r2SCAN run on ScZn6Zr2 in #191 finished: unit cell volume (Z = 1) = 153.5 Å³
r2SCAN run on In2ScZn in #123 finished: unit cell volume = 81.27 Å³, number of atoms in the cell = 4
HSE06+D3 run on paraelectric antimony sulphoiodide in #62 finished: unit cell volume = 333.4 Å³, number of atoms in the cell = 12
PBEsol run on Be2MnNb in #166 finished: unit cell volume (hexagonal axes) = 401.4 Å³, number of formula units Z = 9, volume per atom = 11.15 Å³
optB88-vdW run on calcium gadolinium oxoborate in #8 finished: unit cell volume = 452.2 Å³, number of formula units Z = 2
r2SCAN run on 3R beta-cuprous thiocyanate in #160 finished: unit cell volume (hexagonal axes) = 203.5 Å³, number of formula units Z = 3
r2SCAN run on Nb8W6O7 in P4/mmm finished: unit cell volume = 286.2 Å³, number of atoms in the cell = 21
r2SCAN run on LuY4 in #87 finished: unit cell volume = 323.4 Å³, number of atoms in the cell = 10
r2SCAN+rVV10 run on zinc telluride in #181 finished: unit cell volume = 152.9 Å³, number of atoms in the cell = 6, volume per atom = 25.48 Å³
GFN1-xTB (tight binding) run on Pb6STe5 in #12 finished: unit cell volume (24 atoms) = 688.3 Å³, volume per atom = 28.68 Å³
PBEsol run on chalcopyrite zinc germanium diarsenide finished: unit cell volume (Z = 4) = 358.9 Å³
r2SCAN+rVV10 run on MgRu2Se5 in #194 finished: unit cell volume = 321.6 Å³, number of formula units Z = 2
HSE12s run on Ag5CaMg in #119 finished: unit cell volume = 287.9 Å³, number of formula units Z = 2, volume per atom = 20.57 Å³
SevenNet-0 (machine-learned potential) run on FSe2Ta in #74 finished: unit cell volume (16 atoms) = 420.5 Å³, volume per atom = 26.28 Å³
PET-OMat-S (machine-learned potential) run on Co4HfSi4Zr in #12 finished: unit cell volume = 269.1 Å³, number of formula units Z = 2
PBEsol run on AuCu3-type Pd3Y finished: unit cell volume (Z = 1) = 66.80 Å³